{"compound": "tetragonal V2Rh9Pt", "space_group": "P4/mmm", "method": "r²SCAN", "real part of the dielectric function at 633 nm": -27, "ε2 at 633 nm": 45}